DFT results

Calculations on corundum-type Co2O3 with a test of r²SCAN+U's magnetic order (no splitting calculated) yield a mean altermagnetic splitting in HSE06 of 0.000 eV.